Simulation summary

At the r2SCAN level, the sodium sulfide Na2S [P42/mmc] shows a total spin moment of 0.00 μB per formula unit.
At the r2SCAN level, intermetallic Fe7Ni2 [P-3m1] shows a total spin moment of 21.37 μB per formula unit.